DFT results

1. amorphous 86.4SiO2–13.6Al2O3 (mol%): r2SCAN+rVV10 (remark: a learned potential made the glass; the cells have voids; this method failed its lab check; its conductivities tend to be low) Allen–Feldman (AF) thermal conductivity at room temperature 0.901 W/m·K, thermal diffusivity α at room temperature 0.526 mm²/s
2. amorphous Ge13S49Se27Te11: r2SCAN+rVV10 (remark: a learned potential made the glass; this method failed its lab check; its conductivities tend to be low) Allen–Feldman (AF) thermal conductivity at room temperature 0.130 W/m·K, thermal diffusivity α at room temperature 0.101 mm²/s
3. amorphous Sb53Se47: r2SCAN+rVV10 (remark: a learned potential made the glass; this method failed its lab check; its conductivities tend to be low) Allen–Feldman (AF) thermal conductivity at room temperature 0.177 W/m·K, thermal diffusivity α at room temperature 0.135 mm²/s
4. amorphous Ti62Nb23Sc10Zr5 oxide: r2SCAN+rVV10 (remark: a learned potential made the glass; this method failed its lab check; its conductivities tend to be low) Allen–Feldman (AF) thermal conductivity at room temperature 1.11 W/m·K, thermal diffusivity α at room temperature 0.432 mm²/s
5. amorphous 44.4ZrO2–16La2O3–32.1SiO2–7.4Al2O3 (mol%): r2SCAN+rVV10 (remark: a learned potential made the glass; this method failed its lab check; its conductivities tend to be low) Allen–Feldman (AF) thermal conductivity at room temperature 0.777 W/m·K, thermal diffusivity α at room temperature 0.352 mm²/s
6. amorphous 63.8HfO2–29.8ZrO2–6.4Al2O3 (mol%): r2SCAN+rVV10 (remark: a learned potential made the glass; this method failed its lab check; its conductivities tend to be low) Allen–Feldman (AF) thermal conductivity at room temperature 0.900 W/m·K, thermal diffusivity α at room temperature 0.349 mm²/s
7. amorphous In38Al23Si20Sn19 oxide: r2SCAN+rVV10 (remark: a learned potential made the glass; this method failed its lab check; its conductivities tend to be low) Allen–Feldman (AF) thermal conductivity at room temperature 0.731 W/m·K, thermal diffusivity α at room temperature 0.309 mm²/s
8. amorphous Al0.85Sc0.15O0.6N0.6: r2SCAN+rVV10 (remark: a learned potential made the glass; this method failed its lab check; its conductivities tend to be low) Allen–Feldman (AF) thermal conductivity at room temperature 1.40 W/m·K, thermal diffusivity α at room temperature 0.601 mm²/s
9. amorphous Si0.3Zr0.27Hf0.24Al0.19O1.138N0.511: r2SCAN+rVV10 (remark: a learned potential made the glass; this method failed its lab check; its conductivities tend to be low) Allen–Feldman (AF) thermal conductivity at room temperature 0.823 W/m·K, thermal diffusivity α at room temperature 0.357 mm²/s